DFT results

According to DFT-r2SCAN, samarium orthotantalate (P21/c) has a unit cell volume of 309.6 Å³ and a number of formula units Z of 4.
According to DFT-PBE, SnNbBa2O6 (P4/mmm) has a unit cell volume (Z = 1) of 148.5 Å³ and a volume per atom of 14.85 Å³.
According to DFT (LDA), CdCaO2 (R-3m) has a unit cell volume (hexagonal axes, Z = 3) of 152.2 Å³.
At the DFT-PBEsol level, AlBiO3 (Amm2) shows a unit cell volume (Z = 2) of 110.9 Å³ and a volume per atom of 11.09 Å³.